Calculated properties

tetragonal Rh<sub>2</sub>PdSi<sub>2</sub> (space group P4/mbm) | r2SCAN | cell volume (10 atoms) 133.5 Å³ | volume per atom 13.35 Å³
Zn6ZrO8 (space group Fm-3m) | r2SCAN | unit cell volume (Z = 4) 642.9 Å³